CaMgSeS [No. 38] by r2SCAN -> volume of the conventional unit cell (Z = 4) 382.6 Å³
MgNb2Ir3Sb3 [No. 9] by r2SCAN -> volume of the unit cell (Z = 4) 720.0 Å³, volume per atom 20.00 Å³
Cr3S4 [No. 148] by SevenNet-0 (machine-learned potential) -> volume of the unit cell (hexagonal axes, Z = 6) 748.1 Å³
FeInUSe3 [Cmcm] by r2SCAN+rVV10 -> volume of the unit cell 615.6 Å³, number of formula units Z 4
Ni8AgAu [No. 10] by BEEF-vdW -> volume of the conventional unit cell (Z = 1) 127.5 Å³
Y3N2 [No. 12] by r2SCAN+rVV10 -> volume of the conventional unit cell 182.6 Å³, number of atoms in the cell 10
LuZnAlH [No. 129] by r2SCAN -> conventional cell volume (Z = 2) 114.3 Å³
InAl2As3 [No. 36] by HSE06 -> unit cell volume 589.7 Å³, number of atoms in the cell 24
YScInN3 [No. 156] by PET-OMAD-S (machine-learned potential) -> unit cell volume 75.80 Å³, number of formula units Z 1, volume per atom 12.63 Å³
BaAl2HfO6 [P4/mmm] by CHGNet 0.3.0 (machine-learned potential) -> volume of the unit cell 106.7 Å³, number of formula units Z 1, volume per atom 10.67 Å³
Sc3Tl2InTe6 [C2/m] by HSE06 -> conventional cell volume (24 atoms) 757.7 Å³, volume per atom 31.57 Å³
Y2SeF4 [No. 166] by r2SCAN -> unit cell volume (hexagonal axes, Z = 3) 300.5 Å³, volume per atom 14.31 Å³